| Crystal | Space group | Functional | Result |
|---|---|---|---|
| Na₃Ag₃Bi₂ | No. 166 | r2SCAN meta-GGA | unit cell volume (hexagonal axes) 637.9 Å³; number of formula units Z 3; volume per atom 26.58 Å³ |
| Cd5ZnP2As2 | Cmmm | PET-OMat-S (machine-learned potential) | unit cell volume 501.3 Å³; number of atoms in the cell 20; volume per atom 25.07 Å³ |
| wurtzite boron phosphide | - | r2SCAN meta-GGA | unit cell volume 46.77 Å³; number of formula units Z 2 |
| ScBeB₄ | No. 65 | r2SCAN meta-GGA | cell volume V 203.5 Å³; number of atoms in the cell 24 |
| Fe₂SSe | No. 21 | DFT (PBE) | volume of the unit cell 150.9 Å³; number of atoms in the cell 8 |
| germanium monoselenide | No. 63 | r2SCAN+rVV10 | cell volume 209.9 Å³; number of atoms in the cell 8; volume per atom 26.24 Å³ |
| Ba₂IrN₆ | No. 225 | r2SCAN meta-GGA | volume of the conventional unit cell (Z = 4) 545.8 Å³; volume per atom 15.16 Å³ |
| (PI₃)(P₃I₅)(NH₃)₂ | No. 1 | r2SCAN+D4 | cell volume (Z = 1) 550.8 Å³ |
| LiHg₂GaSe₄ | No. 82 | PET-OMat-S+D3(BJ) (machine-learned potential) | unit cell volume (16 atoms) 412.5 Å³; volume per atom 25.78 Å³ |
| LuCuS₂ | No. 156 | r2SCAN meta-GGA | unit-cell volume 77.52 Å³; number of atoms in the cell 4 |
| beta-gallium(III) nitride | - | DFT (PBE) | volume of the conventional unit cell 94.14 Å³; number of atoms in the cell 8 |
| LiAgSe | No. 31 | PET-OMAD-S (machine-learned potential) | unit cell volume (Z = 2) 116.5 Å³ |
| PbB2SnO6 | R-3 | optPBE-vdW | unit cell volume (hexagonal axes) 376.1 Å³; number of formula units Z 3; volume per atom 12.54 Å³ |
| Ga₂AlP₂As | No. 139 | GFN1-xTB (tight binding) | unit-cell volume (Z = 2) 216.2 Å³ |
| MgFeRh₄Al₂ | No. 123 | HSE06 hybrid DFT | volume of the unit cell (8 atoms) 107.7 Å³ |
| CdZn2S3 | Cm | PET-OMAD-S (machine-learned potential) | volume of the unit cell (Z = 2) 251.8 Å³ |